First-principles data

r2SCAN+rVV10 predicts that triclinic RbSbH2Br8 [P-1, triclinic] has a unit cell volume (Z = 1) of 378.7 Å³ and a volume per atom of 31.56 Å³.

r2SCAN gives hexagonal Na2CdPb [P6_3/mmc, hexagonal] a unit cell volume (Z = 2) of 229.0 Å³.

RPBE gives cubic Fe3RhN [Pm-3m, cubic] a unit cell volume of 58.86 Å³, a number of formula units Z of 1 and a volume per atom of 11.77 Å³.

PET-OMAD-S (machine-learned potential) gives tetragonal RbCuTe [P4/nmm, tetragonal] a unit cell volume (6 atoms) of 169.6 Å³.

r2SCAN-L gives tetragonal Ir6SiGe [I-42m, tetragonal] a unit cell volume (16 atoms) of 229.0 Å³.

r2SCAN predicts that rhombohedral MgLaLuSiO6 [R3, rhombohedral] has a unit cell volume (hexagonal axes, Z = 3) of 320.6 Å³.

mBEEF gives tetragonal Mg5ZnO6 [P-4m2, tetragonal] a unit cell volume (12 atoms) of 172.8 Å³.

r2SCAN gives cubic PaNiGe [F-43m, cubic] a unit cell volume of 233.0 Å³, a number of atoms in the cell of 12 and a volume per atom of 19.42 Å³.

r2SCAN gives rhombohedral RuRh [R-3m, rhombohedral] a unit cell volume (hexagonal axes) of 81.95 Å³ and a number of atoms in the cell of 6.

HSE06 predicts that tetragonal LaBiO4 [I4_1/a, tetragonal] has a unit cell volume of 357.4 Å³ and a number of atoms in the cell of 24.

PBEsol gives Cd3Se4 [C2/m] a unit cell volume (14 atoms) of 344.5 Å³ and a volume per atom of 24.61 Å³.

PBE+U predicts that tetragonal RbLaV2O7 [P4/mmm, tetragonal] has a unit cell volume of 152.6 Å³ and a number of atoms in the cell of 11.

r2SCAN+rVV10 gives orpiment (As2S3) a unit cell volume of 472.4 Å³, a number of atoms in the cell of 20 and a volume per atom of 23.62 Å³.

HSE06 predicts that tetragonal NdGaSb2 [I-42d, tetragonal] has a unit cell volume of 849.6 Å³ and a number of formula units Z of 8.

r2SCAN+rVV10 gives triclinic PrB2O4Cl [P-1, triclinic] a unit cell volume of 209.1 Å³ and a number of formula units Z of 2.

r2SCAN+rVV10 predicts that orthorhombic Tl3ICl2 [Immm, orthorhombic] has a unit cell volume of 425.6 Å³ and a number of atoms in the cell of 12.

r2SCAN+U gives tetragonal Mg2Ni4PtO8 [I4/mmm, tetragonal] a unit cell volume of 299.1 Å³, a number of formula units Z of 2 and a volume per atom of 9.970 Å³.

r2SCAN gives tetragonal BPS4 [I-4, tetragonal] a unit cell volume (Z = 2) of 229.8 Å³.

SCAN predicts that tetragonal LaSc2O4I [P4/mmm, tetragonal] (remark: doubtful: the cell isn't fully relaxed) has a unit cell volume of 137.4 Å³ and a number of formula units Z of 1.

r2SCAN gives hexagonal HfRuGa [P-62m, hexagonal] a unit cell volume of 144.7 Å³ and a number of atoms in the cell of 9.

rigid-ion Morse (force field) gives rhombohedral SrAl2ZrO6 [R32, rhombohedral] a unit cell volume (hexagonal axes, 30 atoms) of 311.9 Å³.

r2SCAN+rVV10 gives rhombohedral Zr2Te3 [R-3, rhombohedral] a unit cell volume (hexagonal axes, 30 atoms) of 850.5 Å³ and a volume per atom of 28.35 Å³.

r2SCAN+rVV10 gives monoclinic PdPt2I6 [P2_1/c, monoclinic] a unit cell volume of 593.5 Å³, a number of atoms in the cell of 18 and a volume per atom of 32.97 Å³.

WC predicts that cubic V6In2N [Fm-3m, cubic] has a unit cell volume of 488.7 Å³, a number of atoms in the cell of 36 and a volume per atom of 13.58 Å³.

PET-OMat-S (machine-learned potential) predicts that trigonal MgCePd2P2 [P-3m1, trigonal] has a unit cell volume of 106.6 Å³ and a number of formula units Z of 1.

PBE gives tetragonal HgZnTe2 [P-4m2, tetragonal] a unit cell volume (4 atoms) of 132.1 Å³ and a volume per atom of 33.03 Å³.

rVV10 predicts that orthorhombic TiSnSe4 [Pmn2_1, orthorhombic] has a unit cell volume of 302.6 Å³ and a number of formula units Z of 2.

PET-OMat-S (machine-learned potential) predicts that rhombohedral Hg2Mn3S2Te3 [R3m, rhombohedral] (remark: not the ground state) has a unit cell volume (hexagonal axes, Z = 3) of 887.0 Å³.

PET-OMat-S (machine-learned potential) predicts that rhombohedral ZnRuP2 [R3m, rhombohedral] has a unit cell volume (hexagonal axes, Z = 3) of 229.5 Å³ and a volume per atom of 19.12 Å³.

HSE06 predicts that hexagonal ZnWN2 [P6_3mc, hexagonal] has a unit cell volume (Z = 2) of 83.90 Å³.

LDA predicts that trigonal Y2TiAl9 [P-3m1, trigonal] has a unit cell volume (Z = 1) of 205.3 Å³.

r2SCAN predicts that Y2MgHfO6 [P21/c] has a unit cell volume (20 atoms) of 241.8 Å³ and a volume per atom of 12.09 Å³.